Q: What does r2SCAN+rVV10 give for Fm-3m CaTe(100) on Fm-3m GeTe(100)?
A: The work of separation is 0.414 J/m², the shortest distance across is 2.91 Å and the interface dipole is -0.404 eV.

Q: What does DFT-r2SCAN give for La₂Ir₄AuAs₃ [P4̄m2]?
A: The absorption of a small sphere in water (400 to 700 nm) is 12 μm²/μm³ and the absorption of a small sphere in water (700 to 1350 nm) is 4.8 μm²/μm³.

Task: estimate the r2SCAN shifted to the HSE06 gap+SOC result for SbTeBr [P3m1].
Answer: theoretical onset above band gap 0.17 eV, onset of direct absorption at 10 per μm 1.81 eV, direct absorption at 589 nm 16 per μm and efficiency of an ideal solar cell 0.5 μm thick by direct absorption 26.8 %

Task: estimate the r2SCAN+SOC result for an Au₄Si(100) slab [C222₁] (11.7 Å thick film).
Answer: work function 4.9 eV

Task: estimate the DFT-r2SCAN result for a self-trapped electron polaron in BaZn(BO₃)F [P6̄] (remark: no self-trapped carrier was found).
Answer: trapping energy 0.00 eV

Q: What does HSE06+BSE give for scandium aluminate (ScAlO₃) [R3c]?
A: The binding energy of the lowest direct exciton is 0.927 eV, the energy of the lowest bright exciton is 5.836 eV and the refractive index at 589 nm with excitons is 2.060.

Task: estimate the DFT-HSE06 result for Zn on Cu's site in Cu2ZnIn2S5 [Cm] (site 2a at 0 0 0).
Answer: transition level above valence band (+1/0) 1.14 eV and transition level below conduction band (+1/0) 0.02 eV

Q: What does DFT-r2SCAN give for HfZrFeRu [F4̄3m]?
A: The unscreened plasma energy of free electrons is 3.79 eV, the lowest plasmon is 13.11 eV, the sunlight absorbed by an opaque piece is 45 %, the daylight through a 10 nm film is 19 % and the mean interband ε2 from 800 to 2500 nm is 36.

Task: estimate the DFT-r2SCAN result for Pd6CuZn5 [Cmmm].
Answer: volume 14 Å³/atom

Q: What does optB86b-vdW give for Mg5S2SeTe2 [R3m] (remark: doubtful: it includes the strain energy of another functional's geometry)?
A: The formation energy is -1.2 eV/atom.

Task: estimate the rVV10 result for InPbTe [R3̄m].
Answer: formation energy 0.0 eV/atom

Task: estimate the r2SCAN+rVV10 with HSE06 band edges result for a Lu(0001) contact on hexagonal MoS₂(0001), coincidence cell 2 (remark: this method failed a lab check: a barrier's change between two metals on one substrate).
Answer: electron barrier 0.578 eV and hole barrier 0.868 eV

Q: What does DFT-r2SCAN give for Sr₂As₆O₁₁ [P1]?
A: The largest Pockels coefficient is 4.25 pm/V, the largest n3r is 28.0 pm/V and the largest n3r over the permittivity along the field is 2.87 pm/V.

Q: What does r2SCAN+U+rVV10 give for C3H4FeO5 [Pc]?
A: The electrons per atom (filled shells, O 2p) is 4.6 and the band centre from the valence band top (filled shells, O 2p) is -5.09 eV.

Task: estimate the EAM (force field) result for W₂CoAg [Pmm2] (remark: without LO-TO splitting).
Answer: highest zone-center phonon 199 cm-1

Task: estimate the DFT-r2SCAN result for MnRh₂Se₄ [Fd3̄m].
Answer: bulk modulus 87 GPa

Q: What does r2SCAN+U give for Mg₂FeRuO₆ [R3]?
A: The bulk modulus is 181 GPa.

Task: estimate the DFT-r2SCAN result for ScNb2Ga2 [P4/mbm].
Answer: states at the Fermi level per eV per atom of its element (Sc 3d) 0.66, states at the Fermi level per eV per atom of its element (Nb 4d) 1.14, states at the Fermi level per eV per atom of its element (Ga 4s) 0.007 and states at the Fermi level per eV per atom of its element (Ga 4p) 0.11

Task: estimate the r2SCAN+U result for CuCr(PO4)2 [P21/m].
Answer: elastic constant (C44) 67.5 GPa, elastic constant (C55) 59.8 GPa, elastic constant (C66) 49.0 GPa, elastic constant (C15) 5.5 GPa, elastic constant (C25) 7.0 GPa and elastic constant (C35) 4.1 GPa

Q: What does SevenNet-l3i5 (machine-learned potential) give for WP2 [C2/m] (+3.38% shear strain between [010] and [100])?
A: The energy relative to the unstrained cell is 2.973 meV/atom and the shear stress is 1.808 GPa.

Q: What does r2SCAN+rVV10 give for the ZrN(100)–monolayer MoS₂ interface?
A: The unrelaxed work of separation is 1.228 J/m², the spacing is 2.848 Å, the work function of the contact is 2.205 eV and the change of vacuum level on adding the sheet is 2.249 eV.

Task: estimate the DFT-r2SCAN result for Cs₃HoNb₂O₈ [P3̄m1] (remark: 4f levels left out).
Answer: energy above hull 4 meV/atom and density 5.09 g/cm³

Q: What does DFT-r2SCAN give for MnZn5 [Cmmm]?
A: The bulk modulus is 92 GPa.

Task: estimate the r2SCAN+rVV10 result for KLi₂Np₃S₈ [R3m].
Answer: electron effective mass 3.40 m_e